Simulation summary

| formula | space group | method | result |
|---|---|---|---|
| La3Mg2Zn7 intermetallic | R-3m, No. 166 | r²SCAN | shear modulus of elasticity 15.7 GPa; modulus of elasticity 43.2 GPa; Poisson's coefficient ν 0.38; crystal density 6.16 g/cm3; K 58.5 GPa; universal anisotropic index 1.8 |
| CuScZrSe4 (copper scandium zirconium selenide) | Imma, No. 74 | r²SCAN | shear modulus of elasticity 29.4 GPa; modulus of elasticity 77.7 GPa; Poisson's coefficient ν 0.32; crystal density 5.25 g/cm3; K 71.8 GPa; universal anisotropic index 0.30 |
| Ta7B4C4 | Immm, No. 71 | r²SCAN | shear modulus of elasticity 216 GPa; modulus of elasticity 530 GPa; Poisson's coefficient ν 0.23; crystal density 14 g/cm3; K 321 GPa; universal anisotropic index 0.15 |
| Y3Ni4Cu2 intermetallic | C2/m, No. 12 | r²SCAN | shear modulus of elasticity 34.7 GPa; modulus of elasticity 93.9 GPa; Poisson's coefficient ν 0.35; crystal density 6.85 g/cm3; K 106 GPa; universal anisotropic index 0.81 |
| Ti3Pd2In3 intermetallic | P-62m, No. 189 | r²SCAN | shear modulus of elasticity 56.2 GPa; modulus of elasticity 146 GPa; Poisson's coefficient ν 0.30; crystal density 8.03 g/cm3; K 119 GPa; universal anisotropic index 0.01 |
| MnGe3O8 | Immm, No. 71 | r²SCAN | shear modulus of elasticity 146 GPa; modulus of elasticity 367 GPa |
| LaW4O12 (lanthanum tungsten oxide) | Im-3m, No. 229 | r²SCAN | shear modulus of elasticity 129.4 GPa; modulus of elasticity 330 GPa |
| CsCd4As3 | P4/mmm | r2SCAN+rVV10 | shear modulus of elasticity 18.3 GPa; modulus of elasticity 46.4 GPa; Poisson's coefficient ν 0.27; crystal density 6.14 g/cm3; K 32.0 GPa; universal anisotropic index 0.53 |
| BaNi2P4 (barium nickel phosphide) | Immm, No. 71 | r²SCAN | shear modulus of elasticity 55.2 GPa; modulus of elasticity 141 GPa; Poisson's coefficient ν 0.28; crystal density 5.12 g/cm3; K 107 GPa; universal anisotropic index 0.33 |
| Ba2MnO4 (barium manganese oxide) | I4/mmm, No. 139 | r²SCAN | shear modulus of elasticity 56 GPa; modulus of elasticity 144 GPa |
| W5Pt3 intermetallic | Cmmm, No. 65 | r²SCAN | shear modulus of elasticity 141 GPa; modulus of elasticity 368 GPa; Poisson's coefficient ν 0.31; crystal density 20.2 g/cm3; K 319 GPa; universal anisotropic index 1.7 |
| CaLaPt4 intermetallic | F-43m, No. 216 | r²SCAN | shear modulus of elasticity 61.1 GPa; modulus of elasticity 162 GPa; Poisson's coefficient ν 0.32; crystal density 13.7 g/cm3; K 152 GPa; universal anisotropic index 0.26 |